{"formula": "Hf6MoPd", "sg": "I4/mmm", "xc": "r2SCAN", "g(EF) [per eV per atom]": 1.12}
{"formula": "Li4CoF7", "sg": "Imm2", "xc": "HSE06", "calculated Eg^dir [eV]": 4.15}
{"formula": "Ac2ZnCoO6", "sg": "Fm-3m", "xc": "r2SCAN+U", "maximum integrated spin magnetization within an atomic sphere [μB]": 1.09}
{"formula": "BaMg2Au", "sg": "Cmcm", "xc": "r2SCAN", "lowest zone-center optical phonon frequency (negative if imaginary) [cm-1]": 49.67}